AgZnGa (P3m1)
functional: r2SCAN+D3(BJ)-ATM
cell volume (Z = 1): 48.09 Å³